formula & space group & theory & remark & magnetic moment per formula unit [μB] \\
\hline
cubic NbFeCoGa & #216 & GAM & other calculations of this phase find no net moment & 1.02 \\
tetragonal Sr2NiRuO6 & #128 & r²SCAN+U & - & 4.0 \\
orthorhombic YWN2 & #62 & r²SCAN+rVV10 & - & 0.00 \\
tetragonal V2FeCo & #123 & DFT-PBEsol & - & 2.50 \\
tetragonal Hf3Si & #86 & DFT-r2SCAN & - & 0.00 \\
rhombohedral Ni3GaBi2 & #166 & DFT-r2SCAN & - & 0.00 \\
Pr2Ta2O9 & C2/m & DFT-PBEsol & another spin order may be lower & 2.00 \\
tetragonal Fe2NiW & #123 & vdW-DF2 & - & 1.76 \\
AlB2-type CrB2 & #191 & RPBE & other calculations of this phase find no net moment & 0.86 \\
HoAg16In15Se16S16 & C2 & HSEsol & 4f moments left out & 0.00 \\
Ba2IrH2 & I4/mmm & r²SCAN+D3 & - & 0.00 \\
Ce2CN2O2 & P-3m1 & DFT-r2SCAN & other calculations of this phase find no net moment & 2.00 \\
hexagonal CsSnI3 & #173 & DFT-HSE06 & - & 0.00 \\
monoclinic Ba4PoS3 & #12 & r²SCAN+rVV10 & - & 0.00 \\
cubic K2TiTeO6 & #225 & DFT-r2SCAN & - & 0.00 \\
Y3Pd8Sb4 & Fm-3m & DFT-r2SCAN & - & 0.00 \\
rhombohedral Fe3AsO7 & #160 & PBE+U & - & 0.00 \\
orthorhombic KAuS & #63 & r²SCAN+rVV10 & - & 0.00 \\
rhombohedral Ti13Co8Al9 & #160 & DFT-r2SCAN & - & 1.92 \\
monoclinic La3Co4In4 & #12 & DFT-PBE & - & 0.00 \\
orthorhombic FePdNi2B2 & #42 & DFT-HSE06 & not the ground state & 3.28 \\
tetragonal Ag2GaO4 & #141 & DFT-r2SCAN & - & 0.00 \\
ScAlTeS2 & C2/m & HSE06+D3 & - & 0.00 \\
cubic K2AgFeF6 & #225 & DFT-PBE & not the ground state & 5.0 \\